r2SCAN gives the (100) surface plane of monoclinic OsMg15Si16O48 in Cm, no. 8 an E_surf of 1.04 J m-2.

r2SCAN gives an In-for-Mg substitution (In(Mg)) in cubic TiMgF6 in Fm-3m, no. 225 (1-in-4 replacement) a unit-cell parameter a of 7.531 Å, a mean dopant–neighbour distance over the 6 closest atoms of 2.067 Å and a relative change in mean atomic volume of -6.198 %.

r2SCAN gives Pt5In in Cmmm an average Pt Bader charge of -0.23 e and an average In Bader charge of 1.17 e.

r2SCAN predicts that cubic Fe4ZrY in F-43m, no. 216 has a magnetization of 0.86 T and a spin polarization at the Fermi level of -16 %.